{"formula": "Pt(111)/CaCO3(10−14) interface", "xc": "r²SCAN+rVV10", "remark": "this method failed a lab check: a work of adhesion's change between two substrates", "work of separation [J/m^2]": 0.73, "effective work of adhesion min(W_sep, 2γ_metal) [J/m^2]": 0.73, "contact angle θ [degrees]": 131}